Computed values

1. Sr4ZnIn in P4/mmm, uniaxial [001] strain of +2.4%: PBEsol lowest zone-centre optic mode frequency (negative when imaginary) 32.99 cm^-1
2. SrCaAg4Ge2S8 in P222: PET-OMAD-S (machine-learned potential) enthalpy of formation -0.74 eV/atom
3. Li2O2 in C2/m, hydrogen interstitial (H(i)): r2SCAN with HSE06 band edges (remark: further charges may be stable) (-1/0) level relative to the valence band maximum 2.21 eV, (-1/0) level's depth below the conduction band minimum 2.69 eV
4. SrO2 in I4/mmm, holes: r2SCAN + SOC Seebeck coefficient α for a doping density of 1e+18/cm³ at 900 K 875 μV K⁻¹, Seebeck coefficient α for a doping density of 1e+19/cm³ at 900 K 677 μV K⁻¹, Seebeck coefficient α for a doping density of 1e+20/cm³ at 900 K 479 μV K⁻¹, Seebeck coefficient α for a doping density of 1e+21/cm³ at 900 K 286 μV K⁻¹
5. Sn3S4 in C2/m: HSE06 + SOC undoped conductivity σ divided by scattering time τ at 600 K 0.0035 ×10¹⁸ per Ω m s, undoped conductivity σ divided by scattering time τ at 900 K 0.070 ×10¹⁸ per Ω m s
6. RbYO2 in R-3m, oxygen vacancy (V(O)): r2SCAN with HSE06 band edges (remark: further charges may be stable) no. of unpaired e⁻ (charge +2) 0.00, no. of unpaired e⁻ (charge +1) 1, no. of unpaired e⁻ (charge 0) 0.00
7. Hg3ZrSe2Br6 in P21/c: r2SCAN+rVV10 enthalpy of formation -0.93 eV/atom
8. GdZnAsO in P4/nmm, T = 300 K: r2SCAN κ_L 6.1 W/(m·K), lattice thermal conductivity without isotope scattering 6.1 W/(m·K), lattice thermal conductivity including grain-boundary scattering (100 nm grains) 4.3 W/(m·K), lattice thermal diffusivity 2.9 mm²/s, C_V 2.13 MJ/(m³ K), heat-capacity-weighted phonon–phonon linewidth in per cent of frequency 2.0